First-principles data

compound & space group & system & functional & remark & result \\
\hline
tetragonal SrTiSb (strontium titanium antimonide) & I4/mmm, #139 & - & LDA & - & density of states N(E) averaged over approximately E$_{F}$ ± 0.2 eV 1.190 states/eV per atom \\
monoclinic RhTh$_{2}$I$_{2}$ (rhodium thorium iodide) & C2/m, #12 & - & r2SCAN+rVV10 & - & shortest Rh–Th bond length 2.83 Å; shortest Th–I bond length 3.34 Å \\
hexagonal CsPdH$_{3}$ (cesium palladium hydride) & P6$_{3}$/mmc, #194 & - & r²SCAN & - & real part of the dielectric constant at a wavelength of 633 nm 0.54; absorptive part ε$_{2}$ of the complex permittivity for 633 nm light 0.32 \\
orthorhombic Sn$_{2}$Se$_{3}$ (tin sesquiselenide) & Pnma, #62 & (001)-oriented surface, outermost layer Se, subsurface Sn, from the bulk band edges & r2SCAN+rVV10 & - & E$_{vac}$ − E$_{CBM}$ 4.86 eV \\
orthorhombic SrCa$_{2}$ intermetallic & Pmmn, #59 & - & r²SCAN & - & quadrupole asymmetry parameter for strontium 0.16 \\
tetragonal Y$_{2}$Pd$_{9}$Ag intermetallic & P4/mmm, #123 & - & r²SCAN & - & unscreened free-carrier plasma energy ħω_p 3.72 eV; minimum Drude plasma frequency over polarization directions 3.14 eV; first (lowest) plasmon energy 8.33 eV; solar absorptivity of the opaque material 45 %; luminous transmittance T$_{lum}$ for a 10 nm thin film 24 %; hyperbolic window width 0.00 eV \\
TiPtAl & P63/mmc & - & r²SCAN & - & Ti 3d orbital occupancy per atom 2.8; occupied Ti 3d band centre relative to E$_{F}$ -1.91 eV; Pt 5d orbital occupancy per atom 8.9; occupied Pt 5d band centre relative to E$_{F}$ -4.17 eV; Al 3p orbital occupancy per atom 2.4; occupied Al 3p band centre relative to E$_{F}$ -3.37 eV \\
orthorhombic Co$_{6}$HfTiNbSi$_{6}$ & Fmm2, #42 & - & r²SCAN & - & density of states N(E) averaged over approximately E$_{F}$ ± 0.4 eV 0.495 states/eV per atom \\
TiW3 & Immm & (015) surface & r²SCAN & - & surface energy 3.42 J/m^2 \\
LaCu2Sb2 & Cmcm & (170) surface & r2SCAN+rVV10 & - & work function Φ 4.03 eV \\
monoclinic Ni$_{3}$Sn$_{4}$(100) grown on hexagonal MoN(10$\bar{1}$1) & - & - & r2SCAN+rVV10 & - & separation work 2.54 J/m^2; shortest nearest-neighbour distance across the interface 1.82 Å; contact potential difference Φ(Ni$_{3}$Sn$_{4}$) − Φ(MoN) 0.590 eV \\
Rb3NbO4 & I4/mmm & - & optB88-vdW & - & minimum optical phonon frequency ω$_{min}$ at the Γ point (imaginary modes negative) -584.5 1/cm \\
trigonal Cm$_{2}$PoS$_{2}$ & P$\bar{3}$m1, #164 & - & r2SCAN+rVV10 & - & minimum Cm–S interatomic distance 2.75 Å; minimum Cm–Po interatomic distance 3.39 Å \\
monoclinic USb$_{2}$O$_{6}$ & C2/m, #12 & - & r2SCAN+rVV10 & - & mean Bader charge on uranium atoms 3.06 e; mean Bader charge on antimony atoms 1.99 e; mean Bader charge on oxygen atoms -1.17 e \\
orthorhombic barium disilicide & - & holes in the valence band & r2SCAN with spin–orbit coupling & The undoped crystal's own electrons and holes change the coefficient by 10 μV/K or more up to 10¹⁸ per cm³ at 900 K, and the second set's often at heavier doping and lower temperature too. Those values hang on the gap, and on giving electrons and holes the same relaxation time. r2SCAN usually makes a gap too narrow. HSE06 gives these bands a gap of 1.28 eV & Seebeck coefficient S at T = 900 K and doping concentration 1e+18 cm⁻³ 431 μV K⁻¹; Seebeck coefficient S at T = 900 K and doping concentration 1e+19 cm⁻³ 479 μV K⁻¹; Seebeck coefficient S at T = 900 K and doping concentration 1e+20 cm⁻³ 289 μV K⁻¹; Seebeck coefficient S at T = 900 K and doping concentration 1e+21 cm⁻³ 115 μV K⁻¹ \\
LaNiIrAl5 & Imm2 & - & r²SCAN & - & interband contribution to ε$_{2}$ at 0.5 eV 45; interband contribution to ε$_{2}$ at 0.75 eV 39; interband contribution to ε$_{2}$ at 1 eV 36; interband contribution to ε$_{2}$ at 1.25 eV 31; interband contribution to ε$_{2}$ at 1.5 eV 24; interband contribution to ε$_{2}$ at 2 eV 18 \\
BaMnO2Cl & Cmcm & - & r2SCAN with spin–orbit coupling & - & μ$_{orb}$ of Mn (spins ∥ b) -0.017 μ_B \\
cubic PdSnSb (palladium tin antimonide) & F$\bar{4}$3m, #216 & - & HSE & - & volume per atom 23.1 Å³ per atom \\
monoclinic AgScTe$_{3}$ (silver scandium telluride) & P2$_{1}$/m, #11 & - & HSE & - & calculated energy band gap 0.15 eV \\
tetragonal Ba$_{2}$PdAg$_{3}$Sn$_{4}$ intermetallic & P$\bar{4}$m2, #115 & - & r²SCAN & - & density of states at the Fermi energy 0.50 per eV per atom \\
monoclinic C$_{2}$N$_{3}$S$_{3}$ & P2$_{1}$/c, #14 & - & r2SCAN+rVV10 & - & conduction-band effective mass along b 2.7 mₑ; electron effective mass m$_{e}$* at 8° from a 6.1 mₑ; effective electron mass at 8° to the ab-plane normal 24 mₑ \\
monoclinic Ra4AsBr4 & C2/m & - & r2SCAN+rVV10 & - & hyperbolic window width 0.26 eV; average imaginary part of the interband relative permittivity (800–2500 nm) 1.6 \\
monoclinic Zr$_{4}$Zn$_{2}$In$_{5}$ intermetallic & P2/m, #10 & - & r²SCAN & - & CIELAB lightness L* 77; CIELAB a* (+ red, − green) 1; colour coordinate b* 2; CIELAB chroma C* 2 \\
monoclinic Pb$_{3}$(BO$_{3}$)$_{2}$ & C2/m, #12 & - & r2SCAN+rVV10 & - & convex hull distance ΔE$_{hull}$ 27 meV atom⁻¹; atomization energy per atom 5.46 eV per atom; ρ 7.55 g/cm3; energy of formation including the spin-orbit interaction -1.834 eV per atom \\